{"formula": "body-centered cubic Mo", "xc": "SevenNet-0 (machine-learned potential)", "cell volume V [Å³]": 31.78, "number of atoms in the cell": 2, "volume per atom [Å³]": 15.89}
{"formula": "cubic BaSr", "sg": "Pm-3m", "xc": "DFT-LDA", "cell volume V [Å³]": 102.5, "number of atoms in the cell": 2}
{"formula": "tetragonal CaPb2S3", "sg": "I4/mmm", "xc": "optB88-vdW", "cell volume V (Z = 2) [Å³]": 307.3, "volume per atom [Å³]": 25.61}
{"formula": "monoclinic Mn2Co2As3S", "sg": "Pm", "xc": "DFT (PBE)", "cell volume V (Z = 1) [Å³]": 107.7, "volume per atom [Å³]": 13.46}